{"formula": "BaLuHO2", "sg": "P3221", "xc": "r²SCAN", "zz component of the H electric-field-gradient tensor in its principal axis system [×10²¹ V/m²]": 0.42, "asymmetry parameter of the electric field gradient at H": 0.12, "modulus of the hydrogen nuclear quadrupole coupling e²Qq/h [MHz]": 0.029, "H NQR frequency ν_NQR (highest line) [MHz]": 0.023}
{"formula": "CdRuO4", "sg": "P2/c", "xc": "r²SCAN", "zz component of the Cd electric-field-gradient tensor in its principal axis system [×10²¹ V/m²]": 5.80, "asymmetry parameter of the electric field gradient at Cd": 0.80, "zz component of the Ru electric-field-gradient tensor in its principal axis system [×10²¹ V/m²]": -10.1, "asymmetry parameter of the electric field gradient at Ru": 0.26, "modulus of the ruthenium nuclear quadrupole coupling e²Qq/h [MHz]": 112, "Ru NQR frequency ν_NQR (highest line) [MHz]": 33.1}
{"formula": "Sr3Cu2Al2", "sg": "Pbcm", "xc": "r²SCAN", "zz component of the Cu electric-field-gradient tensor in its principal axis system [×10²¹ V/m²]": 6.40, "asymmetry parameter of the electric field gradient at Cu": 0.14, "modulus of the copper nuclear quadrupole coupling e²Qq/h [MHz]": 34.0, "Cu NQR frequency ν_NQR (highest line) [MHz]": 17.1}
{"formula": "Rb2UO2Se2", "sg": "C2/m", "xc": "r2SCAN+rVV10", "zz component of the Rb electric-field-gradient tensor in its principal axis system [×10²¹ V/m²]": -0.47, "asymmetry parameter of the electric field gradient at Rb": 0.46, "modulus of the rubidium nuclear quadrupole coupling e²Qq/h [MHz]": 1.52, "Rb NQR frequency ν_NQR (highest line) [MHz]": 0.784, "zz component of the U electric-field-gradient tensor in its principal axis system [×10²¹ V/m²]": 43.2, "asymmetry parameter of the electric field gradient at U": 0.56}
{"formula": "ScV2", "sg": "I4/mmm", "xc": "r²SCAN", "zz component of the Sc electric-field-gradient tensor in its principal axis system [×10²¹ V/m²]": -3.91, "asymmetry parameter of the electric field gradient at Sc": 0.00, "modulus of the scandium nuclear quadrupole coupling e²Qq/h [MHz]": 20.8, "Sc NQR frequency ν_NQR (highest line) [MHz]": 4.45, "zz component of the V electric-field-gradient tensor in its principal axis system [×10²¹ V/m²]": 3.32, "asymmetry parameter of the electric field gradient at V": 0.00}
{"formula": "CuV3(PO4)6", "sg": "R3", "xc": "r²SCAN", "zz component of the Cu electric-field-gradient tensor in its principal axis system [×10²¹ V/m²]": -0.22, "asymmetry parameter of the electric field gradient at Cu": 0.00, "modulus of the copper nuclear quadrupole coupling e²Qq/h [MHz]": 1.18, "Cu NQR frequency ν_NQR (highest line) [MHz]": 0.589}
{"formula": "Ag2V3SeS6", "sg": "Amm2", "xc": "r²SCAN", "zz component of the Ag electric-field-gradient tensor in its principal axis system [×10²¹ V/m²]": -11.7, "asymmetry parameter of the electric field gradient at Ag": 0.67, "zz component of the Se electric-field-gradient tensor in its principal axis system [×10²¹ V/m²]": 62.8, "asymmetry parameter of the electric field gradient at Se": 0.03}
{"formula": "CsBiHgCl6", "sg": "P312", "xc": "r2SCAN+rVV10", "zz component of the Cs electric-field-gradient tensor in its principal axis system [×10²¹ V/m²]": -3.18, "asymmetry parameter of the electric field gradient at Cs": 0.00, "modulus of the cesium nuclear quadrupole coupling e²Qq/h [MHz]": 0.264, "Cs NQR frequency ν_NQR (highest line) [MHz]": 0.057, "asymmetry parameter of the electric field gradient at Bi": 0.00}
{"formula": "TmScIn2Te4", "sg": "P2/m", "xc": "r2SCAN+rVV10", "zz component of the Sc electric-field-gradient tensor in its principal axis system [×10²¹ V/m²]": -0.55, "asymmetry parameter of the electric field gradient at Sc": 0.14, "modulus of the scandium nuclear quadrupole coupling e²Qq/h [MHz]": 2.93, "Sc NQR frequency ν_NQR (highest line) [MHz]": 0.627}
{"formula": "LaPt2Au10", "sg": "Fmmm", "xc": "r²SCAN", "zz component of the La electric-field-gradient tensor in its principal axis system [×10²¹ V/m²]": -4.10, "asymmetry parameter of the electric field gradient at La": 0.51, "modulus of the lanthanum nuclear quadrupole coupling e²Qq/h [MHz]": 20.4, "La NQR frequency ν_NQR (highest line) [MHz]": 4.26}
{"formula": "CaLaPdGa", "sg": "Amm2", "xc": "r²SCAN", "zz component of the Ca electric-field-gradient tensor in its principal axis system [×10²¹ V/m²]": 0.56, "asymmetry parameter of the electric field gradient at Ca": 0.09, "modulus of the calcium nuclear quadrupole coupling e²Qq/h [MHz]": 0.549, "Ca NQR frequency ν_NQR (highest line) [MHz]": 0.118, "zz component of the La electric-field-gradient tensor in its principal axis system [×10²¹ V/m²]": 2.51, "asymmetry parameter of the electric field gradient at La": 0.02}
{"formula": "K2BaThSe4", "sg": "P2/m", "xc": "r2SCAN+rVV10", "zz component of the Ba electric-field-gradient tensor in its principal axis system [×10²¹ V/m²]": 7.05, "asymmetry parameter of the electric field gradient at Ba": 0.87, "modulus of the barium nuclear quadrupole coupling e²Qq/h [MHz]": 40.2, "Ba NQR frequency ν_NQR (highest line) [MHz]": 22.5, "zz component of the Th electric-field-gradient tensor in its principal axis system [×10²¹ V/m²]": -18.6, "asymmetry parameter of the electric field gradient at Th": 0.97}
{"formula": "Sr5Ge2Te2", "sg": "Cmce", "xc": "r2SCAN+rVV10", "zz component of the Ge electric-field-gradient tensor in its principal axis system [×10²¹ V/m²]": 14.9, "asymmetry parameter of the electric field gradient at Ge": 0.05, "modulus of the germanium nuclear quadrupole coupling e²Qq/h [MHz]": 70.7, "Ge NQR frequency ν_NQR (highest line) [MHz]": 11.8, "zz component of the Te electric-field-gradient tensor in its principal axis system [×10²¹ V/m²]": 3.35, "asymmetry parameter of the electric field gradient at Te": 0.89}
{"formula": "Pd8BiP2", "sg": "C2/m", "xc": "r²SCAN", "zz component of the Bi electric-field-gradient tensor in its principal axis system [×10²¹ V/m²]": 25.9, "asymmetry parameter of the electric field gradient at Bi": 0.26, "modulus of the bismuth nuclear quadrupole coupling e²Qq/h [MHz]": 265, "Bi NQR frequency ν_NQR (highest line) [MHz]": 43.9, "zz component of the P electric-field-gradient tensor in its principal axis system [×10²¹ V/m²]": -1.69, "asymmetry parameter of the electric field gradient at P": 0.17}
{"formula": "K2CoBr5", "sg": "I4mm", "xc": "r2SCAN+U+rVV10", "zz component of the K electric-field-gradient tensor in its principal axis system [×10²¹ V/m²]": 0.25, "asymmetry parameter of the electric field gradient at K": 0.17, "modulus of the potassium nuclear quadrupole coupling e²Qq/h [MHz]": 0.358, "K NQR frequency ν_NQR (highest line) [MHz]": 0.180, "zz component of the Co electric-field-gradient tensor in its principal axis system [×10²¹ V/m²]": -6.72, "asymmetry parameter of the electric field gradient at Co": 0.98}
{"formula": "LaRh6SiAs3", "sg": "P-6m2", "xc": "r²SCAN", "zz component of the As electric-field-gradient tensor in its principal axis system [×10²¹ V/m²]": 5.01, "asymmetry parameter of the electric field gradient at As": 0.42, "modulus of the arsenic nuclear quadrupole coupling e²Qq/h [MHz]": 37.7, "As NQR frequency ν_NQR (highest line) [MHz]": 19.4}
{"formula": "Rb4Cu3HgF12", "sg": "Im-3m", "xc": "r2SCAN+U", "zz component of the Rb electric-field-gradient tensor in its principal axis system [×10²¹ V/m²]": 4.21, "asymmetry parameter of the electric field gradient at Rb": 0.00, "modulus of the rubidium nuclear quadrupole coupling e²Qq/h [MHz]": 13.6, "Rb NQR frequency ν_NQR (highest line) [MHz]": 6.80, "zz component of the Cu electric-field-gradient tensor in its principal axis system [×10²¹ V/m²]": 31.5, "asymmetry parameter of the electric field gradient at Cu": 0.00}
{"formula": "ScZrPd", "sg": "Cmcm", "xc": "r²SCAN", "zz component of the Sc electric-field-gradient tensor in its principal axis system [×10²¹ V/m²]": -0.45, "asymmetry parameter of the electric field gradient at Sc": 0.19, "modulus of the scandium nuclear quadrupole coupling e²Qq/h [MHz]": 2.40, "Sc NQR frequency ν_NQR (highest line) [MHz]": 0.512, "zz component of the Zr electric-field-gradient tensor in its principal axis system [×10²¹ V/m²]": 8.26, "asymmetry parameter of the electric field gradient at Zr": 0.36}
{"formula": "Y6Mg5Ge", "sg": "Cmmm", "xc": "r²SCAN", "zz component of the Ge electric-field-gradient tensor in its principal axis system [×10²¹ V/m²]": -1.75, "asymmetry parameter of the electric field gradient at Ge": 0.29, "modulus of the germanium nuclear quadrupole coupling e²Qq/h [MHz]": 8.31, "Ge NQR frequency ν_NQR (highest line) [MHz]": 1.38}
{"formula": "Ti4GePN2", "sg": "P-6m2", "xc": "r²SCAN", "zz component of the Ge electric-field-gradient tensor in its principal axis system [×10²¹ V/m²]": -19.3, "asymmetry parameter of the electric field gradient at Ge": 0.00, "modulus of the germanium nuclear quadrupole coupling e²Qq/h [MHz]": 91.4, "Ge NQR frequency ν_NQR (highest line) [MHz]": 15.2, "zz component of the P electric-field-gradient tensor in its principal axis system [×10²¹ V/m²]": -2.90, "asymmetry parameter of the electric field gradient at P": 0.00}
{"formula": "LaIrGe", "sg": "P63/mmc", "xc": "r²SCAN", "zz component of the La electric-field-gradient tensor in its principal axis system [×10²¹ V/m²]": -11.8, "asymmetry parameter of the electric field gradient at La": 0.00, "modulus of the lanthanum nuclear quadrupole coupling e²Qq/h [MHz]": 58.8, "La NQR frequency ν_NQR (highest line) [MHz]": 12.6, "zz component of the Ge electric-field-gradient tensor in its principal axis system [×10²¹ V/m²]": 10.0, "asymmetry parameter of the electric field gradient at Ge": 0.00}
{"formula": "Ca3Ni6PtB2", "sg": "R-3m", "xc": "r²SCAN", "zz component of the Ni electric-field-gradient tensor in its principal axis system [×10²¹ V/m²]": -1.96, "asymmetry parameter of the electric field gradient at Ni": 0.78, "modulus of the nickel nuclear quadrupole coupling e²Qq/h [MHz]": 7.68, "Ni NQR frequency ν_NQR (highest line) [MHz]": 4.21, "zz component of the B electric-field-gradient tensor in its principal axis system [×10²¹ V/m²]": -0.41, "asymmetry parameter of the electric field gradient at B": 0.00}
{"formula": "ZrFe4Cu", "sg": "F-43m", "xc": "r²SCAN", "zz component of the Zr electric-field-gradient tensor in its principal axis system [×10²¹ V/m²]": 0.00, "zz component of the Fe electric-field-gradient tensor in its principal axis system [×10²¹ V/m²]": -7.10, "asymmetry parameter of the electric field gradient at Fe": 0.00, "zz component of the Cu electric-field-gradient tensor in its principal axis system [×10²¹ V/m²]": 0.00}
{"formula": "Ba2CaCuGa2F14", "sg": "C2/c", "xc": "r2SCAN+U", "zz component of the Ga electric-field-gradient tensor in its principal axis system [×10²¹ V/m²]": -3.11, "asymmetry parameter of the electric field gradient at Ga": 0.78, "modulus of the gallium nuclear quadrupole coupling e²Qq/h [MHz]": 12.9, "Ga NQR frequency ν_NQR (highest line) [MHz]": 7.06}